Calculated properties

Formula & Symmetry & Method & Mean surface energy γ of the equilibrium morphology, with slab geometries optimised by an ML potential alone [J m⁻²] & Surface area contribution of the main facet family to the equilibrium morphology (slabs optimised with an ML potential alone) [%] & Equilibrium crystal shape (ECS) flatness with MLFF-only slab relaxation & Equilibrium crystal shape (ECS) elongation from MLIP-only slab relaxations & Wulff particle sphericity Ψ (slabs relaxed by MLFF only) \\
\hline
BaScGe & I4/mmm & PET-OMat, on slabs that it relaxed and DFT didn't & 0.22 & 77 & 6.44 & 1 & 0.54 \\